Computed values

Calculations on YLaC₄ in Cmmm, orthorhombic with LDA (remark: doubtful: it includes the strain energy of another functional's geometry) yield a mixing enthalpy with respect to I4/mmm YC₂ and I4/mmm LaC₂ of 50.27 meV atom⁻¹.